compound & space group & functional & ΔE_ads of O* (DFT, BEEF-vdW) [eV] \\
\hline
Fe₆BP (201̄) & C2, no. 5 & BEEF-vdW, on RPBE's structures & -0.04 \\